DFT results

With r2SCAN, we obtain for Mg2NiPdGa4 in Amm2 a compression modulus of 94 GPa.

With r²SCAN+U, we obtain for Cr2Ti2O7 in P-1 a D<sub>calc</sub> of 4.59 g/cm3 and an E<sub>compound</sub> − E<sub>competing</sub> phases of 38 meV per atom.